Simulation summary

hexagonal TaNiSi [P-62m] by MACE-MPA-0 (machine-learned potential) -> unit-cell volume (Z = 3) 121.3 Å³, volume per atom 13.48 Å³
monoclinic MgTiFeRu2Rh3B2 [P2/m] by DFT-r2SCAN -> volume of the unit cell (Z = 2) 251.0 Å³
tetragonal Al2AsP [P-4m2] by DFT-PBE -> unit cell volume 88.63 Å³, number of formula units Z 1, volume per atom 22.16 Å³
Sb15IF48 [Cm] by optB86b-vdW -> conventional cell volume 2086 Å³, number of atoms in the cell 128, volume per atom 16.30 Å³
GaSbTe3 [R3m] by PBE+D3(BJ) -> volume of the conventional unit cell (hexagonal axes, Z = 3) 428.8 Å³
monoclinic Cd5HgS3Te2Se [Cm] by DFT-r2SCAN -> volume of the unit cell (24 atoms) 699.4 Å³, volume per atom 29.14 Å³
tetragonal Ni2PBr [P-4m2] by PET-OMat-S (machine-learned potential) -> unit-cell volume (Z = 1) 70.13 Å³
orthorhombic HfO2 [Pca21] by BEEF-vdW -> volume of the conventional unit cell (Z = 4) 136.0 Å³